1. In5Bi2Te in Cm, No. 8: r2SCAN+rVV10 unit-cell volume 465.6 Å³, number of formula units Z 2
2. ZrRuFePb in F-43m, No. 216: r²SCAN unit-cell volume (Z = 4) 264.1 Å³
3. Sc23GaAl40O96 in C222, No. 21: r²SCAN unit-cell volume (Z = 2) 3174 Å³
4. TiO2 (titanium dioxide) in P42/nmc, No. 137: PET-OMAD-S (machine-learned potential) unit-cell volume (Z = 2) 57.82 Å³
5. SiGe3O8 in C2, No. 5: MACE-MPA-0 (machine-learned potential) unit-cell volume 382.3 Å³, number of atoms in the cell 24, volume per atom 15.93 Å³
6. ZrSiO4 in I41/amd: DFT-LDA unit-cell volume (Z = 4) 257.1 Å³
7. Bi2S2ICl in Pm, No. 6: r2SCAN+D3(BJ) unit-cell volume 186.9 Å³, number of atoms in the cell 6
8. ZrTaNb2Ge2 in P4mm, No. 99: r²SCAN unit-cell volume 106.8 Å³, number of atoms in the cell 6
9. RaLu2Se4 in Pnma, No. 62: r²SCAN unit-cell volume (Z = 4) 804.4 Å³
10. Hg3Cd in P63/mmc, No. 194: GGA-PBE (remark: doubtful) unit-cell volume 213.7 Å³, number of formula units Z 2
11. CaMgGe in P4/nmm: r²SCAN unit-cell volume 141.5 Å³, number of atoms in the cell 6
12. β-cristobalite-like carbon dioxide: GGA-PBEsol unit-cell volume (Z = 4) 91.13 Å³, volume per atom 7.594 Å³